DFT results

Task: estimate the r²SCAN result for LiAuCm4O8 in No. 65.
Answer: total magnetization 0.00 μB per formula unit